PBEsol gives alpha-NiS (space group P63/mmc) a cell volume (Z = 2) of 51.00 Å³.
PBEsol gives orthorhombic ScAlN2 (space group Pmmn) a unit cell volume of 78.36 Å³ and a number of atoms in the cell of 8.
PET-OMat-S (machine-learned potential) gives monoclinic LaAlTa2S8 (space group Cm) a unit cell volume of 579.7 Å³ and a number of atoms in the cell of 24.
r2SCAN+rVV10 predicts that monoclinic Sr3YbI8 (space group Cm) has a conventional cell volume (Z = 2) of 995.8 Å³.
r²SCAN gives CoNi3Rh2 (space group C2/m) a conventional cell volume of 143.2 Å³, a number of atoms in the cell of 12 and a volume per atom of 11.93 Å³.
LDA gives monoclinic NbAl7 (space group P2/m) a conventional cell volume (Z = 1) of 126.5 Å³.
r2SCAN+U gives orthorhombic TlCdCrF6 (space group Imma) a unit-cell volume (36 atoms) of 554.8 Å³.
HSE06 gives orthorhombic Ba2AgPd3Zn4 (space group C222) a unit cell volume of 443.8 Å³ and a number of atoms in the cell of 20.
PBE gives tetragonal HfGeTi2O8 (space group P422) a conventional cell volume of 121.6 Å³ and a number of atoms in the cell of 12.
HSE06 gives triclinic MgTiO3 (space group P-1) a unit cell volume of 142.2 Å³, a number of atoms in the cell of 10 and a volume per atom of 14.22 Å³.
PBEsol predicts that rhombohedral RbRhO2 (space group R-3m) has a volume of the unit cell (hexagonal axes) of 158.5 Å³ and a number of formula units Z of 3.
r2SCAN+D3(BJ) gives orthorhombic In2SeS (space group Imm2) a volume of the conventional unit cell (32 atoms) of 899.9 Å³.
r2SCAN+SOC gives monoclinic Sc6TeS4 (space group C2/m) a unit cell volume of 438.7 Å³, a number of formula units Z of 2 and a volume per atom of 19.94 Å³.
r²SCAN predicts that tetragonal GdScSi (space group I4/mmm) has a unit cell volume (12 atoms) of 278.5 Å³.
r2SCAN+rVV10 predicts that orthorhombic PdGeSe (space group Pmn2_1) has a unit cell volume of 114.4 Å³ and a number of atoms in the cell of 6.
PBEsol predicts that trigonal Al2B6N5P3 (space group P3m1) has a unit cell volume (Z = 1) of 148.0 Å³.
PBE predicts that BAsO3 (space group P21/c) has a volume of the unit cell (20 atoms) of 339.0 Å³.
revPBE predicts that orthorhombic Y3InN4 (space group Pmmm) has a cell volume V (Z = 1) of 117.1 Å³.
PBEsol gives orthorhombic Mg4ZnO5 (space group Immm) a volume of the unit cell (20 atoms) of 188.3 Å³.
PBEsol gives orthorhombic Ga2AlAs3 (space group C222_1) a unit cell volume (24 atoms) of 545.5 Å³.
r²SCAN predicts that InGa3PAs3 (space group R3m) has a unit-cell volume (hexagonal axes) of 564.0 Å³ and a number of formula units Z of 3.
PBEsol gives TiNb (space group Cmmm) a conventional cell volume of 67.04 Å³ and a number of formula units Z of 2.
r²SCAN predicts that V13Mo3 (space group Amm2) has a unit cell volume of 440.3 Å³ and a number of formula units Z of 2.
r2SCAN+rVV10 predicts that hexagonal BaFe4O7 (space group P6_3/m) (remark: not the ground state) has a unit cell volume of 320.3 Å³ and a number of formula units Z of 2.